Computed values

CsLuSeTe [Pmm2] | DFT-PBE | cell volume V 188.1 Å³ | number of atoms in the cell 4 | volume per atom 47.03 Å³